According to r²SCAN+rVV10, HgCdIn2I4 (C2/m) has an electron density of states mass of 1.1 m_e, an effective density of conduction states at 300 K of 3e+19 per cm³, a distance to the next conduction band of 0.71 eV, a hole mass of 0.50 m_e, a hole density of states mass of 0.62 m_e and an effective density of valence states at 300 K of 1.2e+19 per cm³. At the DFT-r2SCAN level, the (01-12) Au1 S2 Ta14 surface (R-3) (outermost layer Ta, subsurface Ta and S) shows a work function of 3.88 eV. At the r²SCAN+U, harmonic level, Pt2TiO6 (P42/mnm) shows a lowest optical phonon at Γ (negative if imaginary) by r2SCAN+U of 93 cm⁻¹, a highest phonon at Γ without the LO shift by r2SCAN+U of 799 cm⁻¹, a lowest phonon among the waves that double the cell (negative if imaginary) by r2SCAN+U of 62 cm⁻¹, a most imaginary phonon (negative, or 0 if there is none) by r2SCAN+U of 0 cm⁻¹, a top of the phonon spectrum by r2SCAN+U of 801 cm⁻¹ and a mean phonon frequency by r2SCAN+U of 412 cm⁻¹. At the r²SCAN+rVV10 with HSE06 band edges level, Be_i in Be1 Te2 Zn1 (Pmn21) shows a transition level above valence band (-1/-2) of 2.56 eV and a transition level below conduction band (-1/-2) of 0.06 eV. According to r²SCAN+rVV10, H6 N1 O3 P1 (P21/c) has an elastic constant (C44) of 10.6 GPa, an elastic constant (C55) of 15.1 GPa, an elastic constant (C66) of 12.4 GPa, an elastic constant (C15) of -5.6 GPa, an elastic constant (C25) of -4.6 GPa and an elastic constant (C35) of -5.2 GPa. According to r²SCAN+rVV10 shifted to the HSE06 gap, C4H3KO4 (Pbcm) has a refractive index at long wavelengths of 1.63, an electronic permittivity of 2.67, a refractive index at 589 nm of 1.66, a birefringence at long wavelengths of 0.339, a birefringence at 589 nm of 0.379 and a Abbe number of 31. At the r²SCAN + spin-orbit coupling level, p-type transport in Al1 Bi1 O3 (Pcca) shows a Seebeck coefficient at 900 K (doping 1e+18 per cm³) of 751 μV/K, a Seebeck coefficient at 900 K (doping 1e+19 per cm³) of 553 μV/K, a Seebeck coefficient at 900 K (doping 1e+20 per cm³) of 356 μV/K and a Seebeck coefficient at 900 K (doping 1e+21 per cm³) of 169 μV/K. At the DFT-r2SCAN level, Ga2 Ni1 Ti6 (P-62m) shows a plasma frequency of 1.47 eV, a rms Fermi velocity of 1.62 ×10⁵ m/s, a resistivity times mean free path of 39.6 ×10⁻¹⁶ Ω m², a lowest plasma frequency of 1.27 eV, a highest plasma frequency of 1.81 eV and a resistivity times mean free path along best axis of 30.3 ×10⁻¹⁶ Ω m².